Simulation summary

At the PBE+U level, Li$_3$Co$_4$NbO$_8$ in C2/m, No. 12 shows a cell volume of 310.7 Å³ and a number of atoms in the cell of 32. According to PBEsol, Ba$_3$Bi$_2$Sb$_4$ in C2/c, No. 15 has a cell volume (Z = 4) of 1340 Å³. According to r2SCAN, Sr$_3$Ga$_4$Sn$_4$ in Immm, No. 71 has a cell volume (Z = 2) of 614.0 Å³ and a volume per atom of 27.91 Å³. At the SevenNet-l3i5+D3(BJ) (machine-learned potential) level, ScAgTe2 in R3m shows a cell volume (hexagonal axes) of 342.2 Å³ and a number of formula units Z of 3. According to r2SCAN, Mg$_3$In$_2$Si$_3$O$_{12}$ in Pnma, No. 62 has a cell volume of 920.0 Å³ and a number of atoms in the cell of 80. According to PET-OMAD-S+D3(BJ) (machine-learned potential), Ag$_3$AuSn$_2$S$_4$Te$_2$ in P1, No. 1 has a cell volume (12 atoms) of 293.8 Å³. At the r2SCAN+D3(BJ) level, W$_2$SSe$_3$ in Pmm2, No. 25 shows a cell volume of 238.9 Å³ and a number of formula units Z of 2. At the PET-MAD-S 1.6 (machine-learned potential) level, ZrV$_5$Ga$_2$N$_2$ in Amm2, No. 38 shows a cell volume (Z = 2) of 250.6 Å³. According to r2SCAN, Y$_2$SnTe in R$\bar{3}$m, No. 166 has a cell volume (hexagonal axes) of 363.5 Å³ and a number of atoms in the cell of 12. According to CHGNet 0.3.0 (machine-learned potential), SrCaLa4In2N2 in I4/mmm has a cell volume (20 atoms) of 545.8 Å³. According to r2SCAN, ScZr2C3 in P-3m1 has a cell volume of 169.9 Å³, a number of formula units Z of 2 and a volume per atom of 14.16 Å³. At the PBEsol level, Al$_2$TiO$_5$ in Pnnm, No. 58 shows a cell volume of 375.3 Å³ and a number of formula units Z of 4. At the vdW-DF-cx level, CuMnO2 in P-1 shows a cell volume of 44.71 Å³, a number of formula units Z of 1 and a volume per atom of 11.18 Å³. At the PBE level, CuZn$_2$O$_3$ in P6$_3$mc, No. 186 shows a cell volume of 146.4 Å³ and a number of formula units Z of 2. At the r2SCAN+SOC level, TiAuIn$_2$ in P4/mmm, No. 123 shows a cell volume of 76.20 Å³ and a number of formula units Z of 1. According to r2SCAN, ScMgH$_4$ in R$\bar{3}$m, No. 166 has a cell volume (hexagonal axes, Z = 3) of 160.0 Å³. At the PBEsol level, HfMoCN in P3m1, No. 156 shows a cell volume (4 atoms) of 44.04 Å³. According to PET-OMAD-S (machine-learned potential), ScCuAgAl$_3$ in P6$_3$/mmc, No. 194 has a cell volume (Z = 2) of 198.9 Å³. According to PBEsol, PbF$_2$ in Fm$\bar{3}$m, No. 225 has a cell volume of 204.6 Å³, a number of formula units Z of 4 and a volume per atom of 17.05 Å³. At the rev-vdW-DF2 level, Al2TeSe in R3m shows a cell volume (hexagonal axes) of 339.3 Å³ and a number of atoms in the cell of 12. At the PBE level, In$_4$Ga$_3$PAs$_6$ in R3m, No. 160 shows a cell volume (hexagonal axes, Z = 3) of 1120 Å³. According to r2SCAN, AcPdGe in P$\bar{6}$m2, No. 187 has a cell volume (3 atoms) of 74.82 Å³ and a volume per atom of 24.94 Å³. According to PBEsol, Ba$_3$La$_4$O$_9$ in R$\bar{3}$, No. 148 has a cell volume (hexagonal axes, Z = 3) of 930.4 Å³. At the SevenNet-l3i5 (machine-learned potential) level, Sn$_2$PbSi in I$\bar{4}$2d, No. 122 shows a cell volume (Z = 4) of 537.0 Å³.